Simulation summary

crystal & symmetry & case & method & remark & result & experimental value \\
\hline
cesium hydride (CsH) & Pm$\bar{3}$m & - & r²SCAN+rVV10 shifted to the HSE06 gap & - & refractive index at long wavelengths 1.83; electronic permittivity 3.35; refractive index at 589 nm 1.90; Abbe number 16; onset of direct absorption at 1 per μm 3.66 eV; computed onset above band gap 0.01 eV & CsH (Fm-3m): refractive index = 1.28 (at 589 nm) \\
strontium hafnium titanium oxide (Sr$_{4}$Hf$_{3}$TiO$_{12}$) & P$\bar{1}$ & - & r²SCAN & - & elastic constant (C11) 285 GPa; elastic constant (C12) 112 GPa; elastic constant (C13) 101 GPa; elastic constant (C22) 295 GPa; elastic constant (C23) 109 GPa; elastic constant (C33) 310 GPa & - \\
tetragonal AgInS$_{2}$(103)/tetragonal CuAlTe$_{2}$(103) & - & - & r²SCAN+rVV10 & - & work of separation 1.49 J/m²; shortest distance across 2.28 Å; interface dipole 0.35 eV & - \\
Ni3Ge & Pmmn & - & r²SCAN & - & interband ε2 (3 eV) 8.2; interband ε2 (5 eV) 8.9 & - \\
corkite (PbFe$_{3}$(PO$_{4}$)(SO$_{4}$)(OH)$_{6}$) & - & - & r²SCAN+U & - & nearest neighbours (H–O) 0.98 Å; nearest neighbours (S–O) 1.47 Å; nearest neighbours (P–O) 1.52 Å; nearest neighbours (Fe–O) 1.96 Å; nearest neighbours (Pb–O) 2.69 Å & - \\
Sr$_{7}$Ga$_{16}$CrTe$_{16}$Se$_{16}$(101) & P2 & - & r²SCAN & - & surface energy 0.22 J/m² & - \\
strontium cadmium phosphide (SrCd$_{2}$P$_{2}$) & P$\bar{3}$m1 & electrons in the conduction band & r²SCAN with spin–orbit coupling & - & Seebeck coefficient at 900 K (doping 1e+18 per cm³) -568 μV/K; Seebeck coefficient at 900 K (doping 1e+19 per cm³) -373 μV/K; Seebeck coefficient at 900 K (doping 1e+20 per cm³) -199 μV/K; Seebeck coefficient at 900 K (doping 1e+21 per cm³) -102 μV/K & - \\
intermetallic RhPd$_{3}$ & I4/mmm & - & r²SCAN & - & magnetic moment 0.65 μB per atom & - \\
Li3SmSb2 & P-3m1 & Te on Sb's site & HSE & 4f levels left out & transition level above valence band (+1/0) 0.07 eV; transition level below conduction band (+1/0) 0.00 eV & - \\
intermetallic ZrTiPd & P4/nmm & - & PBEsol+DMFT & - & largest lasting moment of a d shell in the paramagnet 0.121 μB; largest instantaneous moment of a d shell 1.666 μB & - \\
Ce2AcCuN4 & Cmcm & - & r²SCAN & - & electron effective mass 9.60 electron masses & - \\
Sc$_{7}$SiS$_{5}$ & Cmcm & neutral silicon vacancy defect (v$_{\mathrm{Si}}$), silicon-rich environment & r²SCAN & - & unrelaxed formation energy 3.07 eV & - \\